Calculated properties

SrCaSb (space group I4/mmm)
functional: r2SCAN+rVV10
net moment: 0.00 μB per formula unit

Sr8K2O9 (space group R-3m, No. 166)
functional: r²SCAN
magnetic moment: 0.00 μB per formula unit

Ga3Co4Ge (space group P4/mmm, No. 123)
functional: GGA-PBEsol
net moment: 1.45 μB per formula unit

Ti2CN (space group R-3m, No. 166)
functional: r²SCAN
total spin moment per formula unit: 0.00 μB